| Compound | Space group | Case | Method | Remark | Result |
|---|---|---|---|---|---|
| MgSSeZn | P3m1 | - | DFT-r2SCAN | - | magnitude of the S quadrupole coupling constant 5.46 MHz; highest S NQR frequency 2.73 MHz |
| Sb4SnTe7 | P-3m1 | - | r²SCAN+rVV10 | - | elastic constant C11 78.2 GPa; elastic constant C12 19.6 GPa; elastic constant C13 21.1 GPa; elastic constant C33 37.6 GPa; elastic constant C44 24.9 GPa; elastic constant C14 12.6 GPa |
| NaNp2Rb3Se6 | C2/m | - | r²SCAN+rVV10 | - | hole effective mass at 2° from the a axis 3.9 m₀; hole effective mass along the b axis 4.1 m₀; hole effective mass at 2° from the c* axis 16 m₀ |
| Bi2Po2S | - | two-dimensional (2D) nanosheet, two layers, turned 180°, Po over Po | HSE12 | - | calculated band gap 0.99 eV |
| N3ScW | P2_1/m | - | DFT-r2SCAN | - | Fröhlich polaron constant α of conduction electrons 0.986; e⁻ polaron binding energy 79 meV; electron polaron effective mass 0.92 m₀; hole polaron coupling constant (Froehlich alpha) 1.64; binding energy E_pol of a hole polaron 134 meV; hole-polaron mass m_pol 2.8 m₀ |
| AgNiF4 | P21/c | - | r²SCAN+U shifted to the HSE06 gap | - | refractive index in the long-wavelength limit 1.87; high-frequency dielectric constant 3.50; 589 nm refractive index 2.11; long-wavelength Δn 0.193; Δn at 589 nm 0.282; energy at which direct absorption first reaches 1 per micrometre 2.37 eV |
| CeUPo4 | Imm2 | - | DFT-HSE06 | - | calculated band gap 0.00 eV |
| BiCl6CsFe | C2 | - | r²SCAN+U+rVV10 | - | magnitude of the Fe spin magnetic moment with spin-orbit coupling 3.63 μB; net spin magnetic moment including spin–orbit interaction 4.00 μB per formula unit |
| KLaO6Sn2 | Imm2 | - | BEEF-vdW | - | average volume per atom 14.0 Å³ per atom |
| amorphous Al2O3-TiO2 (molar ratio 85.2:14.8) | - | - | r²SCAN+rVV10 | a learned potential made the glass | gravimetric density 3.235 g/cc; Young's modulus E 159.365 GPa; mean cationic coordination number ⟨CN⟩ 4.668; mean bond distance 1.821 Å; formation energy relative to the pure elements -3.231 eV per atom |
| IrSe2 | Pnma | conduction electrons | HSE06 with spin–orbit coupling | - | peak τ-scaled power factor σS²/τ at room temperature 3.7 ×10¹⁰ W/(m K² s); peak τ-scaled power factor σS²/τ at 600 K 2.4 ×10¹⁰ W/(m K² s); peak τ-scaled power factor σS²/τ at 900 K 0.68 ×10¹⁰ W/(m K² s) |
| GeO4Sn | I4_1md | - | DFT-r2SCAN | - | total (electronic + ionic) dielectric constant 15.2 |